Computed values

According to r²SCAN+rVV10 with HSE06 band edges, the N(Te) defect in chalcopyrite copper gallium ditelluride has a transition level above valence band (0/-1) of 0.03 eV. At the DD-RSH-CAM level, interstitial In in In2S3 (R-3c) (remark: further charges may be stable) shows a transition level above valence band (+3/+2) of 1.53 eV, a transition level below conduction band (+3/+2) of 0.04 eV, a transition level above valence band (+2/+1) of 1.55 eV, a transition level below conduction band (+2/+1) of 0.02 eV, a transition level above valence band (+1/0) of 1.57 eV and a transition level below conduction band (+1/0) of 0.00 eV. At the DD-RSH-CAM level, the v(S) defect in Bi2O2S (bismuth oxysulphide) (Pnnm) (remark: further charges may be stable) shows a transition level above valence band (+2/+1) of 1.58 eV, a transition level below conduction band (+2/+1) of 0.00 eV, a transition level above valence band (+1/0) of 1.58 eV and a transition level below conduction band (+1/0) of 0.00 eV. At the r²SCAN with HSE06 band edges level, the H(i) defect in ordered Ga1.5Al0.5O3 (R-3) shows a transition level above valence band (+1/-1) of 4.89 eV and a transition level below conduction band (+1/-1) of 0.39 eV. According to HSE, C on O's site in rutile SnO2 (P42/mnm) has a transition level above valence band (+2/-1) of 2.52 eV and a transition level below conduction band (+2/-1) of 0.32 eV. At the PBE0 level, Zr(Hf)–Mg(Hf) in polar orthorhombic hafnium(IV) oxide (Pca2_1) shows a transition level above valence band (0/-2) of 1.76 eV. According to PBE0, S on O's site next to a vacancy of O in alpha-quartz SiO2 (P3221) (remark: S_O–v_O(+2) has rearranged away from the named sites; S_O–v_O(+2) may not be converged) has a transition level above valence band (+2/0) of 3.07 eV. At the r²SCAN with HSE06 band edges level, the v(Ta) defect in Sr4RhTaO8 (Cmmm) (remark: further charges may be stable) shows a transition level above valence band (-2/-4) of 1.62 eV and a transition level below conduction band (-2/-4) of 1.88 eV.